Computed values

With r2SCAN+rVV10, we obtain for LuTeCl [Pmmn] a Cl-site V_zz of -5.13 ×10²¹ V/m², a Cl-site field-gradient asymmetry parameter of 0.79, an unsigned quadrupole coupling constant (QCC) of Cl of 10.1 MHz and a position of the highest-frequency peak in the chlorine NQR spectrum of 5.57 MHz.